Ti2MoCo (space group P4/mmm) by r2SCAN -> unscreened free-electron (Drude) plasma energy 5.47 eV, lowest of the three principal unscreened plasma energies 4.88 eV, lowest-energy plasmon 14.77 eV, total solar absorptance of an opaque surface 38 %, visible light transmittance of a 10 nm film 14 %, width of the photon-energy range with hyperbolic dispersion 0.00 eV
Ba2USe2S2 (space group I4/mmm) by r2SCAN+rVV10 -> unscreened free-electron (Drude) plasma energy 1.33 eV, lowest of the three principal unscreened plasma energies 0.27 eV, lowest-energy plasmon 0.67 eV, width Δ(ħω) of the transparency band above the plasmon 0.12 eV, total solar absorptance of an opaque surface 80 %, visible light transmittance of a 10 nm film 81 %